Simulation summary

Formula  Space group  System  Method  γ<sub>el</sub> [mJ/(mol K²)]
AlNi<sub>3</sub>Pd<sub>3</sub>Pt  C2/c  -  PBEsol+DMFT  64.456
As<sub>2</sub>Ni<sub>4</sub>Y  P4<sub>2</sub>/mnm  -  PBEsol+DMFT  15.393
Co<sub>6</sub>HfZn<sub>5</sub>  -  film, in (010) orientation,, thickness ≈ 12 Å, indexed as {110} in the underlying cubic cell  PBEsol+DMFT  43.54
ordered Hf<sub>0.5</sub>Ti<sub>0.5</sub>Te<sub>2</sub>  I-4m2  -  PBEsol+DMFT  2.709
CoHf<sub>2</sub>Ni<sub>6</sub>  C2/m  (001) face, 11.9 Å thick  PBEsol+DMFT  42.597
FeRh2Se4  P-1  -  PBEsol+DMFT  35.763
CMgTi<sub>3</sub>  Pm-3m  -  PBEsol+DMFT  8.610
CrHfP  P-62m  -  PBEsol+DMFT  5.922